Calculated properties

formula & space group & theory & E_above_hull [meV per atom] & cohesive energy [eV per atom] & crystallographic density D_x [g/cm^3] \\
\hline
Cs4CaCd3Cl12 & Im-3m & r2SCAN+rVV10 & 0.0 & 3.32 & 3.82 \\